Computed values

r2SCAN+rVV10 gives Sn3C6Si in R3m a conventional cell volume (hexagonal axes) of 391.4 Å³ and a number of atoms in the cell of 30.

GGA-PBEsol predicts that willemite-II Si3N4 in I-43d has a conventional cell volume of 269.3 Å³ and a number of atoms in the cell of 28.

r2SCAN+U gives Y2NiF8 in C2/m a conventional cell volume (22 atoms) of 285.8 Å³.

r²SCAN predicts that MgAg$_{2}$O$_{2}$ in R$\bar{3}$m, rhombohedral has a conventional cell volume (hexagonal axes) of 192.9 Å³, a number of atoms in the cell of 15 and a volume per atom of 12.86 Å³.